Compound  Space group  Method  Result
ordered Hg₀.₂₅Cd₀.₇₅S₀.₂₅Te₀.₇₅  R3m  r2SCAN+rVV10  unit cell volume (hexagonal axes, 24 atoms) 770.3 Å³
Mn₅Ir  Amm2  PBEsol  unit cell volume (12 atoms) 132.2 Å³
CeCu3Os4O12  Im-3  r2SCAN+U  volume of the conventional unit cell (40 atoms) 428.4 Å³
PbSi4C3Ge2  R3m  r2SCAN+rVV10  unit-cell volume (hexagonal axes) 454.2 Å³; number of formula units Z 3
SmPd₂Pb  Fm3̄m  r²SCAN  volume of the unit cell (Z = 4) 330.2 Å³
SrAl₂Ge₂  P6₃/mmc  r²SCAN  conventional cell volume 231.7 Å³; number of formula units Z 2
Ag8Zn2Ga  C2/m  PBEsol  volume of the conventional unit cell (22 atoms) 353.2 Å³
ordered Ge₀.₅Si₀.₅C  R3m  LDA  unit cell volume (hexagonal axes, 12 atoms) 172.0 Å³
NaCuFe₂S₄  P1  r²SCAN  conventional cell volume 175.5 Å³; number of atoms in the cell 8
InNbTe4  Imma  PBEsol  unit cell volume 722.7 Å³; number of formula units Z 4; volume per atom 30.11 Å³
CaSeF₆  R3̄  r²SCAN  unit cell volume (hexagonal axes, Z = 3) 370.3 Å³
Sc₅AsS₄  Immm  PBEsol  unit cell volume (Z = 2) 352.0 Å³; volume per atom 17.60 Å³